We ran PBEsol on CaAu2Ag2 in #139 and found that its density of states within about 0.2 eV of the Fermi level is 0.356 states/eV per atom, its Drude plasma energy (mean over directions) is 5.648 eV, its Drude plasma energy (in the basal plane) is 4.549 eV, its Drude plasma energy (along c) is 7.370 eV, its resistivity times mean free path, ρλ (mean over directions) is 14.25 10⁻¹⁶ Ω m² and its resistivity times mean free path, ρλ (in the basal plane) is 23.04 10⁻¹⁶ Ω m².
We ran r2SCAN+rVV10 on B5N4Sb in #44 and found that its density of states within about 0.2 eV of the Fermi level is 0.163 states/eV per atom.
When Ga3AlNAs3 in Pmm2 is calculated with r2SCAN+SOC, the density of states within about 0.2 eV of the Fermi level is 0.021 states/eV per atom.
We ran LDA on FeCo2PtN in #123 (P = 3 GPa) and found that its density of states within about 0.2 eV of the Fermi level is 0.957 states/eV per atom, its spin polarisation near the Fermi level is -48.40 % and its largest spin moment on one atom is 2.427 μB.
When Zr2Al in #140 is calculated with HSE06, the density of states within about 0.2 eV of the Fermi level is 0.822 states/eV per atom.
We ran LDA on W2Ru3Ir3 in #38 and found that its density of states within about 0.2 eV of the Fermi level is 0.544 states/eV per atom.
We ran PBEsol on VAlO3 in #148 and found that its density of states within about 0.2 eV of the Fermi level is 0.545 states/eV per atom, its spin polarisation near the Fermi level is 99.56 % and its largest spin moment on one atom is 1.561 μB.
When Ta4Mo3Ir in #47 is calculated with WC, the density of states within about 0.2 eV of the Fermi level is 0.567 states/eV per atom.
When WRh2Al in #139 is calculated with LDA, the density of states within about 0.2 eV of the Fermi level is 0.889 states/eV per atom and the mean Fermi velocity is 2.904 10⁵ m/s.
We ran LDA on vanadium diphosphide (VP2) in #191 and found that its density of states within about 0.2 eV of the Fermi level is 0.867 states/eV per atom and its mean Fermi velocity is 4.620 10⁵ m/s.
When LiCu8 in #139 is calculated with r2SCAN, the density of states within about 0.2 eV of the Fermi level is 0.292 states/eV per atom, the shear modulus (Hill average) is 50.49 GPa, the Young's modulus (Hill average) is 134.7 GPa, the elastic constant C11 is 231.1 GPa, the elastic constant C12 is 61.49 GPa and the elastic constant C13 is 115.0 GPa.
When Fe3In2B2 in #65 is calculated with r2SCAN, the density of states within about 0.2 eV of the Fermi level is 0.415 states/eV per atom, the spin polarisation near the Fermi level is -23.97 % and the largest spin moment on one atom is 2.663 μB.
When CaLa2Mg in P4/mmm is calculated with HSE06, the density of states within about 0.2 eV of the Fermi level is 0.660 states/eV per atom and the mean Fermi velocity is 3.150 10⁵ m/s.
We ran HSE06 on a (001)-oriented RhPt2 surface in #141 (11.6 Å slab) and found that its density of states within about 0.2 eV of the Fermi level is 1.294 states/eV per atom.
We ran LDA on ScCr4C4 in #87 (P = 4 GPa) and found that its density of states within about 0.2 eV of the Fermi level is 0.781 states/eV per atom.
When CaPtPdGe2 in #119 (in the unit cell of CaCoPdGe2) is calculated with HSE06, the density of states within about 0.2 eV of the Fermi level is 0.418 states/eV per atom.
We ran PBEsol on ordered LuZnAl2Si0.5Ge0.5 in #38 and found that its density of states within about 0.2 eV of the Fermi level is 0.478 states/eV per atom.
When MgPd4Ag4 in #139 (-3% equibiaxial strain in (110)) is calculated with mTASK, the density of states within about 0.2 eV of the Fermi level is 0.296 states/eV per atom.
We ran r2SCAN on a thin (100)-oriented layer of Pd5Ni7 (approximately 12 Å in thickness, {10-12}-oriented with respect to the parent hexagonal axes) and found that its density of states within about 0.2 eV of the Fermi level is 0.861 states/eV per atom, its spin polarisation near the Fermi level is -69.89 % and its largest spin moment on one atom is 1.103 μB.
When Nb5Hf in #12 (in the unit cell of Nb5V) is calculated with HSE06, the density of states within about 0.2 eV of the Fermi level is 1.129 states/eV per atom.
We ran rMS-RPBEl on MgTi3Ir4 in R-3m and found that its density of states within about 0.2 eV of the Fermi level is 1.173 states/eV per atom.
When Zn2ScPd3 in #123 (in the unit cell of Mg2ScPd3) is calculated with PBEsol, the density of states within about 0.2 eV of the Fermi level is 0.450 states/eV per atom, the Drude plasma energy (mean over directions) is 5.326 eV, the Drude plasma energy (in the basal plane) is 5.233 eV, the Drude plasma energy (along c) is 5.507 eV, the resistivity times mean free path, ρλ (mean over directions) is 11.38 10⁻¹⁶ Ω m² and the resistivity times mean free path, ρλ (in the basal plane) is 12.60 10⁻¹⁶ Ω m².
When RuCu8 in #139 (P = 12 GPa) is calculated with N12, the density of states within about 0.2 eV of the Fermi level is 0.609 states/eV per atom.
We ran vdW-DF3-opt1 on Ag2CuRu2 in #139 and found that its density of states within about 0.2 eV of the Fermi level is 0.716 states/eV per atom.